Simulation summary

MoNa₂O₂S₂ (C2/c) by HISS (remark: doubtful: it relaxed to a cell whose proportions differ from the given one's by over 8%) => volume of the conventional unit cell 600.0 Å³, number of atoms in the cell 28, volume per atom 21.43 Å³
Co-Os compound CoOs₅ (R32) by DFT (PBEsol) => volume of the conventional unit cell (hexagonal axes, 18 atoms) 240.1 Å³